Simulation summary

r²SCAN+rVV10 predicts that GaSbS in Cmc2_1, #36 has an electron occupation of the 4s subshell per gallium atom of 1.1, an occupied Ga 4s band centre relative to EF of -7.77 eV, an electron occupation of the 4p subshell per gallium atom of 1.7, an electron occupation of the 5s subshell per antimony atom of 1.7, an occupied Sb 5s band centre relative to EF of -9.09 eV and an electron occupation of the 5p subshell per antimony atom of 3.2. DFT (r2SCAN) gives Hf2GaAs3 in P-4m2, #115 an electron occupation of the 5d subshell per hafnium atom of 3.1, an occupied Hf 5d band centre relative to EF of -2.82 eV, an electron occupation of the 4s subshell per gallium atom of 1.1, an occupied Ga 4s band centre relative to EF of -6.57 eV, an electron occupation of the 4p subshell per gallium atom of 2.1 and an electron occupation of the 4s subshell per arsenic atom of 1.5. DFT (r2SCAN) predicts that Tl2Se2O5 in P1, #1 has an electron occupation of the 2p subshell per oxygen atom of 4.8 and an occupied O 2p band center relative to the valence band maximum of -2.72 eV. DFT (r2SCAN) predicts that Ba7TiN6 in Pbcn, #60 has an electron occupation of the 5p subshell per barium atom of 5.9, an occupied Ba 5p band center relative to the valence band maximum of -12.62 eV, an electron occupation of the 3d subshell per titanium atom of 2.5, an occupied Ti 3d band center relative to the valence band maximum of -1.59 eV, an electron occupation of the 2p subshell per nitrogen atom of 4.6 and an occupied N 2p band center relative to the valence band maximum of -1.03 eV. DFT (r2SCAN) predicts that BaPdGa3 in Cmcm, #63 has an electron occupation of the 5p subshell per barium atom of 5.9, an occupied Ba 5p band centre relative to EF of -13.16 eV, an electron occupation of the 4d subshell per palladium atom of 9.3, an occupied Pd 4d band centre relative to EF of -3.04 eV, an electron occupation of the 4s subshell per gallium atom of 1.2 and an occupied Ga 4s band centre relative to EF of -5.90 eV. DFT (r2SCAN) predicts that Mg2Ir3Sn2 in R-3m, #166 has an electron occupation of the 5d subshell per iridium atom of 8.4, an occupied Ir 5d band centre relative to EF of -2.58 eV, an electron occupation of the 5s subshell per tin atom of 1.4, an occupied Sn 5s band centre relative to EF of -8.39 eV, an electron occupation of the 5p subshell per tin atom of 2.9 and an occupied Sn 5p band centre relative to EF of -4.08 eV. r²SCAN+rVV10 predicts that C16H11CdIN2O in P-1, #2 has an electron occupation of the 2p subshell per nitrogen atom of 3.5, an occupied N 2p band center relative to the valence band maximum of -4.96 eV, an electron occupation of the 1s subshell per hydrogen atom of 0.7, an occupied H 1s band center relative to the valence band maximum of -6.49 eV, an electron occupation of the 4d subshell per cadmium atom of 10 and an occupied Cd 4d band center relative to the valence band maximum of -7.53 eV. DFT (r2SCAN) predicts that Hf3CPN in P-3m1 has an electron occupation of the 5d subshell per hafnium atom of 2.7, an occupied Hf 5d band centre relative to EF of -3.89 eV, an electron occupation of the 2p subshell per carbon atom of 3.3, an occupied C 2p band centre relative to EF of -3.42 eV, an electron occupation of the 3p subshell per phosphorus atom of 3.8 and an occupied P 3p band centre relative to EF of -3.74 eV. DFT (r2SCAN) gives Ca3RhAg in Fmmm, #69 an electron occupation of the 4d subshell per rhodium atom of 9.0, an occupied Rh 4d band centre relative to EF of -1.84 eV, an electron occupation of the 4d subshell per silver atom of 9.9 and an occupied Ag 4d band centre relative to EF of -4.84 eV. DFT (r2SCAN) gives Y2Pd2Pt4P in I4/mmm an electron occupation of the 4d subshell per yttrium atom of 1.9, an occupied Y 4d band centre relative to EF of -3.79 eV, an electron occupation of the 4d subshell per palladium atom of 9.3, an occupied Pd 4d band centre relative to EF of -3.65 eV, an electron occupation of the 5d subshell per platinum atom of 9.0 and an occupied Pt 5d band centre relative to EF of -3.84 eV. DFT (r2SCAN) gives RuPdAs6 in C2/m an electron occupation of the 4d subshell per ruthenium atom of 7.4, an occupied Ru 4d band centre relative to EF of -2.61 eV, an electron occupation of the 4d subshell per palladium atom of 9.0, an occupied Pd 4d band centre relative to EF of -4.45 eV, an electron occupation of the 4s subshell per arsenic atom of 1.7 and an occupied As 4s band centre relative to EF of -11.29 eV. DFT (r2SCAN) predicts that Mg7(HAsO4)4(AsO4)2 in P-1, #2 has an electron occupation of the 2p subshell per oxygen atom of 5.1 and an occupied O 2p band center relative to the valence band maximum of -2.40 eV. r²SCAN+rVV10 predicts that C14H12CoN4O5 in C2/m, #12 has an electron occupation of the 3d subshell per cobalt atom of 7.2, an occupied Co 3d band center relative to the valence band maximum of -1.98 eV, an electron occupation of the 2p subshell per carbon atom of 2.5, an occupied C 2p band center relative to the valence band maximum of -6.53 eV, an electron occupation of the 2p subshell per oxygen atom of 4.8 and an occupied O 2p band center relative to the valence band maximum of -5.01 eV. DFT (r2SCAN) predicts that NiMnTe in F-43m, #216 has an electron occupation of the 5p subshell per tellurium atom of 4.7 and an occupied Te 5p band centre relative to EF of -5.11 eV. r²SCAN+U gives LaCu3Co4O12 in Im-3, #204 an electron occupation of the 3d subshell per cobalt atom of 7.1, an occupied Co 3d band center relative to the valence band maximum of -2.78 eV, an electron occupation of the 2p subshell per oxygen atom of 4.9 and an occupied O 2p band center relative to the valence band maximum of -3.23 eV. r²SCAN+rVV10 gives C11H16Ag4I4N4 in P2/c, #13 an electron occupation of the 4d subshell per silver atom of 9.9, an occupied Ag 4d band center relative to the valence band maximum of -2.87 eV, an electron occupation of the 2p subshell per carbon atom of 2.8, an occupied C 2p band center relative to the valence band maximum of -5.52 eV, an electron occupation of the 2p subshell per nitrogen atom of 3.4 and an occupied N 2p band center relative to the valence band maximum of -5.17 eV. DFT (r2SCAN) gives Y6Rh2In in Immm, #71 an electron occupation of the 5p subshell per indium atom of 2.6 and an occupied In 5p band centre relative to EF of -1.74 eV. DFT (r2SCAN) predicts that Cu8ZnAl2 in P-1, #2 has an electron occupation of the 3d subshell per copper atom of 9.8, an occupied Cu 3d band centre relative to EF of -3.43 eV, an electron occupation of the 3d subshell per zinc atom of 10, an occupied Zn 3d band centre relative to EF of -7.85 eV, an electron occupation of the 3p subshell per aluminum atom of 2.9 and an occupied Al 3p band centre relative to EF of -4.10 eV. DFT (r2SCAN) gives Ca2Au2In3Al in Cm, #8 an electron occupation of the 3p subshell per aluminum atom of 2.5 and an occupied Al 3p band centre relative to EF of -3.07 eV. r²SCAN+rVV10 predicts that K2Tl2S3 in C2/m has an electron occupation of the 3p subshell per potassium atom of 6.0, an occupied K 3p band center relative to the valence band maximum of -13.78 eV, an electron occupation of the 6s subshell per thallium atom of 1.5, an occupied Tl 6s band center relative to the valence band maximum of -5.22 eV, an electron occupation of the 6p subshell per thallium atom of 1.3 and an electron occupation of the 3p subshell per sulfur atom of 4.8. r²SCAN+rVV10 predicts that La7Fe2Bi3 in Cmmm, #65 has an electron occupation of the 6s subshell per bismuth atom of 1.6, an occupied Bi 6s band centre relative to EF of -10.81 eV, an electron occupation of the 6p subshell per bismuth atom of 3.7 and an occupied Bi 6p band centre relative to EF of -2.39 eV. DFT (r2SCAN) predicts that HoNiSi2 in Cmcm, #63 has an electron occupation of the 5d subshell per holmium atom of 2.4, an occupied Ho 5d band centre relative to EF of -3.06 eV, an electron occupation of the 3d subshell per nickel atom of 8.9, an occupied Ni 3d band centre relative to EF of -2.73 eV, an electron occupation of the 3p subshell per silicon atom of 2.9 and an occupied Si 3p band centre relative to EF of -3.90 eV. r²SCAN+rVV10 predicts that AuScSnSe3 in Pnma, #62 has an electron occupation of the 5d subshell per gold atom of 9.5, an occupied Au 5d band center relative to the valence band maximum of -4.48 eV, an electron occupation of the 3d subshell per scandium atom of 1.6, an electron occupation of the 5s subshell per tin atom of 1.8, an occupied Sn 5s band center relative to the valence band maximum of -6.40 eV and an electron occupation of the 5p subshell per tin atom of 1.9. r²SCAN+rVV10 gives C22H26CuF6N6O2Si in P-1 an electron occupation of the 3p subshell per silicon atom of 0.6, an occupied Si 3p band center relative to the valence band maximum of -6.08 eV, an electron occupation of the 2p subshell per carbon atom of 2.7, an occupied C 2p band center relative to the valence band maximum of -5.34 eV, an electron occupation of the 2p subshell per oxygen atom of 4.7 and an occupied O 2p band center relative to the valence band maximum of -3.87 eV. DFT (r2SCAN) predicts that Sr2IrAuC in P4/mmm, #123 has an electron occupation of the 5d subshell per iridium atom of 8.0, an occupied Ir 5d band centre relative to EF of -2.53 eV, an electron occupation of the 5d subshell per gold atom of 9.9, an occupied Au 5d band centre relative to EF of -4.29 eV, an electron occupation of the 2p subshell per carbon atom of 3.6 and an occupied C 2p band centre relative to EF of -3.21 eV. DFT (r2SCAN) gives Cs3Rb2CeF9 in P-3m1, #164 an electron occupation of the 5p subshell per cesium atom of 5.9, an occupied Cs 5p band center relative to the valence band maximum of -5.71 eV, an electron occupation of the 4p subshell per rubidium atom of 6.0, an occupied Rb 4p band center relative to the valence band maximum of -7.26 eV, an electron occupation of the 5d subshell per cerium atom of 1.2 and an occupied Ce 5d band center relative to the valence band maximum of -3.29 eV. DFT (r2SCAN) gives BaRhIn in P2_13, #198 an electron occupation of the 5p subshell per indium atom of 2.2 and an occupied In 5p band centre relative to EF of -2.04 eV. DFT (r2SCAN) gives Pd5AlSb in P4/mmm an electron occupation of the 4d subshell per palladium atom of 9.4, an occupied Pd 4d band centre relative to EF of -2.98 eV, an electron occupation of the 3p subshell per aluminum atom of 2.1, an occupied Al 3p band centre relative to EF of -3.19 eV, an electron occupation of the 5s subshell per antimony atom of 1.6 and an occupied Sb 5s band centre relative to EF of -9.94 eV. DFT (r2SCAN) gives ScRh4ZnGa2 in P4/mmm, #123 an electron occupation of the 4s subshell per gallium atom of 1.2, an occupied Ga 4s band centre relative to EF of -7.38 eV, an electron occupation of the 4p subshell per gallium atom of 2.3 and an occupied Ga 4p band centre relative to EF of -3.76 eV. DFT (r2SCAN) predicts that HfTi2N3 in Immm has an electron occupation of the 5d subshell per hafnium atom of 2.3, an occupied Hf 5d band centre relative to EF of -5.11 eV, an electron occupation of the 3d subshell per titanium atom of 2.5, an occupied Ti 3d band centre relative to EF of -3.71 eV, an electron occupation of the 2p subshell per nitrogen atom of 4.2 and an occupied N 2p band centre relative to EF of -5.55 eV. DFT (r2SCAN) predicts that ZrCo2B2 in P21/m has an electron occupation of the 4d subshell per zirconium atom of 3.0, an occupied Zr 4d band centre relative to EF of -3.11 eV, an electron occupation of the 3d subshell per cobalt atom of 7.8, an occupied Co 3d band centre relative to EF of -2.16 eV, an electron occupation of the 2p subshell per boron atom of 2.6 and an occupied B 2p band centre relative to EF of -3.94 eV. DFT (r2SCAN) predicts that Au3Sn2 in P-3m1, #164 has an electron occupation of the 5d subshell per gold atom of 9.7, an occupied Au 5d band centre relative to EF of -4.90 eV, an electron occupation of the 5s subshell per tin atom of 1.7, an occupied Sn 5s band centre relative to EF of -7.19 eV, an electron occupation of the 5p subshell per tin atom of 2.6 and an occupied Sn 5p band centre relative to EF of -3.81 eV.